An isolated sheet of BiSbTe$_{3}$ in Pmn2$_{1}$, No. 31 (layer number N = 1) was studied in r2SCAN+D3(BJ), where its cleaving energy equals 0.31 J m-2.
Within MACE-MPA-0 (machine-learned potential), FeMnNi$_{2}$ in Pmm2, No. 25 is found to have a transverse acoustic velocity v$_{T}$ in polycrystalline form of 3.361 km/s and a θ$_{D}$ from the mean sound velocity of 490.5 K.
CaPd$_{9}$Ti$_{2}$ in P4/mmm, No. 123 was studied in r²SCAN, where its real dielectric function ε$_{1}$(633 nm) equals -4.8 and its imaginary part of the dielectric constant at a wavelength of 633 nm equals 38.
Within r2SCAN with HSE06 band edges, $\mathrm{C_{P}}$ in magnesium silicon diphosphide in Pna2$_{1}$, No. 33 (4a site, fractional coordinates 0.05, 0.61, 0.36, growth limit where the defect forms most readily) (remark: further charges may be stable) is found to have a formation energy at the VBM for charge state +1 of 2.75 eV, a formation energy at the VBM for charge state 0 of 2.72 eV and a formation energy at the VBM for charge state -1 of 3.07 eV.
Within r²SCAN, the (100) face of AlCo$_{3}$Si$_{5}$ in C2/c, No. 15 (11.4 Å thick film) is found to have an average distance from each atom to its closest neighbor of 2.288 Å, a z$_{max}$ − z$_{min}$ of the slab's atomic positions of 9.596 Å and a shortest nearest-neighbor distance of 2.263 Å.
Within r2SCAN+rVV10 with HSE06 band edges, P2/c MgWO4(110) on Fm-3m ZrO2(110) is found to have a valence-band offset (MgWO$_{4}$ minus ZrO$_{2}$) of -0.741 eV and a conduction-band offset (MgWO$_{4}$ minus ZrO$_{2}$) of -0.922 eV.
Within r2SCAN with the gap of G₀W₀@r2SCAN, with independent particles, chalcopyrite ZnGeSb2 in I-42d (gap: G0W0, wavelength: 365, period: 100, width: 30, height: 150) is found to have a thin-film refractive index (n) at λ = 365 nm of 3.67 and a film k at 365 nm of 2.24.
$\mathrm{V_{S}}$ in SSe$_{3}$Zn$_{4}$ in P-43m, No. 215 was studied in r2SCAN with HSE06 band edges (remark: further charges may be stable), where its zero-phonon line energy E$_{ZPL}$ for capture of an electron by the defect with charge +1 equals 1.57 eV, its relaxation energy for electron capture in charge state +1 equals 1.25 eV, its avg. phonon energy (e⁻ capture at q = +1) equals 12 meV, its HR factor S, lower limit (e⁻ capture, charge state +1) equals 107.4 and its classical barrier for electron capture by multiphonon emission at a center of charge +1 equals 0.02 eV.
PbSb2O6-type calcium metaantimonate in P-31m, No. 162 (temperature: 300) was studied in Boltzmann equation in r2SCAN, where its average lattice thermal conductivity at 300 K from the Boltzmann transport equation with r2SCAN equals 13.15 W/m·K, its lattice thermal conductivity along the least conductive direction at 300 K (BTE, r2SCAN) equals 6.13 W/m·K, its κ$_{L}$,max/κ$_{L}$,min at 300 K (r2SCAN, BTE) equals 2.71, its r2SCAN Boltzmann-equation mean phonon linewidth relative to frequency at 300 K equals 0.90 % and its relative coherence contribution to the lattice thermal conductivity at 300 K (BTE, r2SCAN) equals 2.00 %.
Within r²SCAN, Al$_{2}$Pd$_{9}$Ta in P4/mmm, No. 123 is found to have a real dielectric function ε$_{1}$(633 nm) of 2.9 and an imaginary part of the dielectric constant at a wavelength of 633 nm of 37.
AlN$_{2}$Sc in P4/mmm, No. 123 (-1.2% (001) biaxial strain) was studied in SCAN, where its volume per atom equals 9.9 Å³ per atom.
Within r²SCAN, As$_{2}$Ca$_{2}$Mn in Ibam, No. 72 is found to have a mean force-constant self-term for Ca of 67 N/m, a mean force-constant self-term for Mn of 122 N/m and a mean force-constant self-term for As of 102 N/m.
Within r2SCAN+rVV10, GdCl$_{3}$·6H$_{2}$O in P2/c, No. 13 is found to have a Gd 5d PDOS per atom integrated over occupied states of 1.1, a DOS-weighted average of E − E$_{VBM}$ over occupied Gd 5d states of -2.72 eV, a Gd 4f PDOS per atom integrated over occupied states of 7.0, a DOS-weighted average of E − E$_{VBM}$ over occupied Gd 4f states of -2.16 eV, an O 2p PDOS per atom integrated over occupied states of 5.0 and a DOS-weighted average of E − E$_{VBM}$ over occupied O 2p states of -3.56 eV.
Ac$_{2}$CaO$_{6}$Rh in P2$_{1}$/c, No. 14 was studied in r²SCAN, where its E_above_hull equals 0.0 meV atom⁻¹, its cohesive energy E$_{c}$ equals 5.97 eV per atom, its density ρ equals 8.08 g/cc and its E$_{form}$ (SOC) equals -2.803 eV per atom.
Within r2SCAN+rVV10 shifted to the HSE06 gap, K$_{3}$NaTe$_{4}$ in Immm, No. 71 is found to have a calculated offset of the absorption onset above the band gap of 2.21 eV, a lowest photon energy with direct absorption coefficient α$_{dir}$ ≥ 10 μm⁻¹ of 3.13 eV, an optical absorption coefficient for vertical transitions at a wavelength of 589 nm of 0.31 per μm and a photovoltaic efficiency limit of a 0.5 μm film from direct optical transitions of 3.1 %.
Within r2SCAN + spin-orbit coupling, P$_{3}$Tc$_{2}$ in C2/m, No. 12 (remark: The undoped crystal's own electrons and holes change the coefficient by 10 μV/K or more up to 10²¹ per cm³ at 300 K, up to 10²¹ at 600 K and up to 10²¹ at 900 K, and the second set's often at heavier doping and lower temperature too. Those values hang on the overlap, and on giving electrons and holes the same relaxation time. r2SCAN can close a real gap. HSE06 gives these bands no gap) is found to have a zero-doping Seebeck coefficient at 300 K in the third most conductive principal direction of 12 μV/K, a zero-doping Seebeck coefficient at 600 K in the third most conductive principal direction of 20 μV/K and a zero-doping Seebeck coefficient at 900 K in the third most conductive principal direction of 26 μV/K.
Mn$_{2}$Nb$_{4}$Si$_{5}$ in Ibam, No. 72 was studied in r²SCAN, where its mean Bader atomic volume of niobium equals 14.2 Å^3, its mean Bader atomic volume of manganese equals 11.3 Å^3 and its mean Bader atomic volume of silicon equals 16.0 Å^3.
Mg2PbSnS4 in P2/m was studied in TPSS (remark: doubtful), where its electron effective mass equals 0.31 m_e.
Within HSE06, Ca2LaTaO6 in R-3 (at 10 GPa) is found to have a calculated min. direct gap of 5.596 eV.
Within r2SCAN+D4, a neutral H interstitial in Rb4KI5 in Immm (30-atom cell) is found to have a total spin moment per cell of 1 Bohr magnetons and a largest atomic spin magnetic moment of 0.613 Bohr magnetons.
Cd$_{15}$S$_{16}$Se$_{16}$Zn in R3, No. 146 was studied in r²SCAN, where its E$_{form}$ equals -0.46 eV per atom.
Ag$_{2}$Au$_{5}$Ba$_{4}$ in P2/m, No. 10 was studied in r²SCAN, where its ε″ (interband, 3 eV) equals 5.7 and its ε″ (interband, 5 eV) equals 5.2.
Within HSE06, PdTa$_{3}$ in Pm-3n, No. 223 (remark: without LO-TO splitting) is found to have a maximum zone-center phonon frequency (no LO-TO splitting) of 267 1/cm.
Y2Co2Zn in C2/c was studied in r²SCAN, where its minimum Co–Co interatomic distance equals 2.23 Å, its NN Co–Zn separation equals 2.57 Å and its NN Y–Co separation equals 2.87 Å.
Within r²SCAN, ScRuCuZn in Pmmm is found to have a bulk modulus K of 143 GPa.
V(110) on MgO(001) (rock salt structure) was studied in r2SCAN+rVV10, where its interface distance d$_{int}$ equals 2.32 Å.
Within r²SCAN, Al$_{2}$RuSc$_{3}$ in P4/mmm, No. 123 is found to have an E$_{form}$ of -0.59 eV per atom.
Within r²SCAN, ZnGeF6 in R-3 is found to have an E$_{form}$ of -2.65 eV per atom.
Mn$_{3}$Mo$_{3}$Si$_{2}$ in R32, No. 155 was studied in r²SCAN, where its partial DOS of Mo 4d states at E$_{F}$ per eV and Mo atom equals 0.62, its partial DOS of Mn 3d states at E$_{F}$ per eV and Mn atom equals 0.64 and its partial DOS of Si 3p states at E$_{F}$ per eV and Si atom equals 0.15.
L12 NiPt$_{3}$ in Pm-3m, No. 221 was studied in PBEsol, where its DOS within ~0.2 eV of E$_{F}$ equals 1.579 states/eV per atom, its average Fermi velocity equals 2.970 10⁵ m/s and its largest atomic spin magnetic moment equals 0.733 Bohr magnetons.
Within PBEsol, $\mathrm{Al_{i}}^{×}$ in AlAsN$_{2}$Ti$_{4}$ in P-6m2, No. 187 (32-atom supercell, elemental reference states) is found to have a formation energy of 2.19 eV.
Within r²SCAN, Zr4HfTaMo2C8 in C2/m (+1% biaxial strain in the (001) plane) is found to have an a-axis lattice constant of 11.30 Å, a cell parameter along the b axis of 6.519 Å, a cell parameter along the c axis of 6.467 Å, a density ρ of 8.680 g/cc, an average distance from each atom to its closest neighbor of 2.271 Å and a minimum distance from Zr to its nearest neighbors of 2.310 Å.